{"formula": "ilmenite-type zinc metasilicate", "sg": "R-3", "case": "Na at the Zn position (Na(Zn)), 1/8 substitution", "xc": "HSE", "calculated max. energy gap near E_F [eV]": 5.785, "calculated HOMO-LUMO gap [eV]": 0.104, "total magnetic moment per cell [μB]": 1, "maximum site-projected spin moment [μB]": 0.118}
{"formula": "rock-salt NdN(100)/cubic ScF3(100) junction", "xc": "r2SCAN+rVV10", "work of separation [J m⁻²]": 0.41, "shortest film–substrate distance [Å]": 2.63, "interface dipole [eV]": -0.88}
{"formula": "rhombohedral Y3ZrAl8", "sg": "R3m", "xc": "r²SCAN", "reflectivity (450 nm) [%]": 56, "reflectivity (550 nm) [%]": 62, "reflectivity (633 nm) [%]": 61, "reflectivity (650 nm) [%]": 59}
{"formula": "rhombohedral MgV(CO3)2", "sg": "R-3", "case": "temp. 300 K", "xc": "r2SCAN+U", "phononic part of the thermal conductivity [W/(m·K)]": 18, "κ_lat without phonon-isotope scattering [W/(m·K)]": 18, "κ_L at 100 nm grain size [W/(m·K)]": 13, "lattice thermal diffusivity α_L [mm²/s]": 6.7, "volumetric heat capacity at constant volume [MJ/(m³ K)]": 2.61, "anharmonic linewidth/frequency (heat-capacity-weighted, %)": 0.84}